| compound | space group | functional | RPA equilibrium volume [Å³ per atom] |
|---|---|---|---|
| CsLiBr2 | #129 | the RPA on the volume (on r²SCAN's orbitals) | 32.01 |